DFT results

Crystal & Symmetry & System & Theory & Computed smallest direct gap [eV] \\
\hline
triclinic C₄H₅NO₄Se & P1̄, No. 2 & +2.4% uniaxial strain along [010] & DFT-LDA & 2.498 \\